Calculated properties

Q: What does DFT-PBEsol give for InAl2NAs2 in P3m1?
A: The conventional cell volume is 238.9 Å³ and the number of formula units Z is 2.

Task: estimate the DFT-r2SCAN result for KYPdSn in F$\bar{4}$3m.
Answer: conventional cell volume (Z = 4) 363.0 Å³

Q: What does DFT-PBEsol give for SnGe$_2$Te$_3$ in P1?
A: The conventional cell volume (Z = 1) is 165.8 Å³.

Q: What does r2SCAN0 give for TiOBr in Pmmn?
A: The conventional cell volume (6 atoms) is 116.3 Å³.

Task: estimate the DFT-r2SCAN result for AlB2-type HfB$_2$ in P6/mmm.
Answer: conventional cell volume 29.57 Å³ and number of atoms in the cell 3

Q: What does DFT-r2SCAN give for Be$_2$(BO$_3$)(NO$_3$) in Pma2?
A: The conventional cell volume (Z = 4) is 431.2 Å³ and the volume per atom is 10.78 Å³.

Q: What does DFT-r2SCAN give for D022 NbPd$_3$?
A: The conventional cell volume (Z = 2) is 122.1 Å³.

Task: estimate the vdW-DF-cx result for α-SeO$_2$.
Answer: conventional cell volume 350.4 Å³, number of formula units Z 8 and volume per atom 14.60 Å³

Task: estimate the SCAN result for H-phase Ti$_2$AlN.
Answer: conventional cell volume 104.0 Å³ and number of formula units Z 2

Task: estimate the r2SCAN+rVV10 result for NaTlCl$_2$ in Fd$\bar{3}$m.
Answer: conventional cell volume 1708 Å³ and number of formula units Z 16

Q: What does DFT-PBEsol give for TaNbN$_2$ in Cmc2$_1$?
A: The conventional cell volume (16 atoms) is 170.4 Å³.

Q: What does rigid-ion Morse (force field) give for α-quartz GeO2 in P3221?
A: The conventional cell volume is 149.6 Å³ and the number of formula units Z is 3.

Task: estimate the DFT-r2SCAN result for LiC$_2$O$_2$ in C2/m.
Answer: conventional cell volume 219.4 Å³ and number of atoms in the cell 20

Q: What does optB88-vdW give for LaAu in Pm$\bar{3}$m?
A: The conventional cell volume is 52.33 Å³, the number of formula units Z is 1 and the volume per atom is 26.17 Å³.

Task: estimate the DFT-PBEsol result for Ta4MoWC2N4 in Cm.
Answer: conventional cell volume 267.3 Å³ and number of formula units Z 2

Q: What does DFT-PBEsol give for Rb$_2$CaF$_4$ in I4/mmm?
A: The conventional cell volume is 271.2 Å³, the number of formula units Z is 2 and the volume per atom is 19.37 Å³.

Task: estimate the PET-OMAD-S (machine-learned potential) result for CuGa$_3$P$_2$Se$_2$ in P$\bar{4}$m2.
Answer: conventional cell volume 166.0 Å³, number of atoms in the cell 8 and volume per atom 20.76 Å³

Q: What does r2SCAN+SOC give for Ba$_4$Mg$_3$Zn in P4/mmm?
A: The conventional cell volume is 317.4 Å³ and the number of formula units Z is 1.

Q: What does r2SCAN+rVV10 give for HfSeS in P3m1?
A: The conventional cell volume is 71.37 Å³ and the number of formula units Z is 1.

Q: What does r2SCAN+rVV10 give for Sn4TeSe3 in P213?
A: The conventional cell volume (64 atoms) is 1872 Å³.

Q: What does DFT-r2SCAN give for Sc$_3$CoAl$_3$Si$_2$ in P$\bar{6}$2m?
A: The conventional cell volume is 147.7 Å³ and the number of atoms in the cell is 9.

Task: estimate the SevenNet-0 (machine-learned potential) result for ZrTiNbN$_3$ in Imm2.
Answer: conventional cell volume (12 atoms) 132.6 Å³

Task: estimate the r2SCAN+rVV10 result for Ba$_2$BiHgO$_6$ in Fm$\bar{3}$m.
Answer: conventional cell volume 621.6 Å³ and number of formula units Z 4

Q: What does DFT-r2SCAN give for BaEr3Ir7Si7 in P4/nmm?
A: The conventional cell volume is 653.4 Å³, the number of atoms in the cell is 36 and the volume per atom is 18.15 Å³.

Q: What does r2SCAN0 give for Ru3Sn7 in Im-3m?
A: The conventional cell volume (Z = 4) is 805.2 Å³.

Q: What does r2SCAN+U give for Ra$_2$FeRuO$_6$ in P6$_3$mc?
A: The conventional cell volume (Z = 2) is 286.0 Å³.

Q: What does SevenNet-l3i5 (machine-learned potential) give for K$_4$WO$_5$ in I4?
A: The conventional cell volume (20 atoms) is 378.7 Å³.

Q: What does DFT-r2SCAN give for CaMgScAg$_3$ in I4/mmm?
A: The conventional cell volume is 505.9 Å³, the number of atoms in the cell is 24 and the volume per atom is 21.08 Å³.

Task: estimate the DFT-r2SCAN result for Fe$_3$Pd$_4$Cu in P4/mmm.
Answer: conventional cell volume 108.7 Å³ and number of atoms in the cell 8

Task: estimate the r2SCAN+rVV10 result for MgF$_2$ in I4$_1$/amd.
Answer: conventional cell volume 142.0 Å³ and number of formula units Z 4

Q: What does optPBE-vdW give for YInGaAlSb$_4$ in Pm?
A: The conventional cell volume is 280.0 Å³ and the number of atoms in the cell is 8.

Task: estimate the DFT-r2SCAN result for Ta$_2$MoAl$_8$Ni in P3m1.
Answer: conventional cell volume 178.5 Å³ and number of atoms in the cell 12